Calculated properties

- Ti4CN [P2/c]: PBE cell volume V (Z = 2) 156.9 Å³, volume per atom 13.07 Å³